[r²SCAN+rVV10] SiO2(100) [P4_12_12]/Cu2CdGeTe4(110): shortest interfacial contact distance = 1.84 Å
[WC] Y2PdAuAl4 [Amm2, no. 38], (010) face, d_slab = 4.3 Å: mean density of states in a window of roughly ±0.2 eV centred on E_F = 0.724 states/eV per atom
[r²SCAN] PrV2O6(IO3) [Pbcm, no. 57] (remark: without LO-TO splitting): highest Γ-point phonon frequency = 1024 cm-1
[r²SCAN] NaNpO4 [Cmmm, no. 65]: cell volume per atom = 14.2 A^3/atom
[PBE0] W3MoO12 [I4mm, no. 107]: photon energy at which the absorption coefficient reaches 10 μm⁻¹ = 3.274 eV, spectral reflectance at 589 nm = 17.53 %, RI at 589 nm = 2.441, RI at 193 nm = 2.286, k (193 nm) = 1.443
[SCAN] PdTe3Se2 [P2/m, no. 10]: mean density of states in a window of roughly ±0.4 eV centred on E_F = 0.376 states/eV per atom
[r²SCAN] HfZnGe2 [P4/nmm, no. 129], (112) face (remark: on (112), with the saddle 0.16 eV below the gas): r²SCAN barrier height E_b for dissociative chemisorption of gaseous NH3 = 0.00 eV
[r²SCAN] KSc2InS4 [P-6m2, no. 187]: hole effective mass in the ab plane = 2.1 m_0, c-axis hole effective mass = 0.38 m_0
[HSE06+SOC] ZnScGaO4 [R3m, no. 160], electrons: maximum PF/τ at 300 K = 2.5 ×10¹⁰ W/(m K² s), maximum PF/τ at 600 K = 6.8 ×10¹⁰ W/(m K² s), maximum PF/τ at 900 K = 12 ×10¹⁰ W/(m K² s)
[r²SCAN] rutile TiO2, (301) face: surface formation energy = 1.09 J/m²; vs experimental value: TiO2 (rutile, P42/mnm): mean surface energy 2.2 J/m² (surface enthalpy)
[r²SCAN+rVV10] C12H36Cl2P4W [I-42m]: zz component of the W electric-field-gradient tensor in its principal axis system = 47.4 ×10²¹ V/m², asymmetry parameter of the electric field gradient at W = 0.00, zz component of the P electric-field-gradient tensor in its principal axis system = -9.22 ×10²¹ V/m², asymmetry parameter of the electric field gradient at P = 0.01, zz component of the Cl electric-field-gradient tensor in its principal axis system = 10.9 ×10²¹ V/m², asymmetry parameter of the electric field gradient at Cl = 0.14
[r²SCAN] PtTe/Si(110) Schottky junction: energy per unit interface area = 0.06 J/m²
[r²SCAN+rVV10] C8H7KO2Se [P2_1/c, no. 14]: elastic stiffness constant C44 = 7.5 GPa, elastic stiffness constant C55 = 8.1 GPa, elastic stiffness constant C66 = 5.0 GPa, elastic stiffness constant C15 = -3.2 GPa, elastic stiffness constant C25 = 0.5 GPa, elastic stiffness constant C35 = 1.4 GPa
[r²SCAN+SOC] BaP3 [P2_1/c, no. 14]: Seebeck coefficient α (undoped, direction of maximum σ, T = 900 K) = -471 μV/K, intrinsic thermopower along the second most conductive direction at 900 K = 231 μV/K, intrinsic S at T = 900 K along the principal axis with the smallest σ = -111 μV/K
[r²SCAN] TiTaPt2 [Cmmm, no. 65]: DOS at E_F with SOC = 0.49 per eV per atom, atomisation energy per atom including spin-orbit effects = 6.44 eV atom⁻¹
[r²SCAN] Sc(BH4)3 [Fm-3c]: energy above the convex hull = 0.0 meV/atom, E_coh per atom = 3.43 eV atom⁻¹, ρ_calc = 1.05 g/cm³